Computed values

BiCdI2 [P-3m1], temperature: 300
functional: derived from AMSET without the carriers' screening of phonons (r2SCAN's bands fitted to HSE06's, with spin-orbit coupling), and from the phonons' Boltzmann equation (r2SCAN+rVV10)
peak n-type ZT at 600 K with the lattice thermal conductivity scaled from 300 K: 0.65

Ba₂AuP [Fm3̄m], temperature: 300
functional: derived from AMSET without the carriers' screening of phonons (r2SCAN's bands fitted to HSE06's, with spin-orbit coupling), and from the phonons' Boltzmann equation (r2SCAN+rVV10)
peak n-type ZT at 600 K with the lattice thermal conductivity scaled from 300 K: 1.90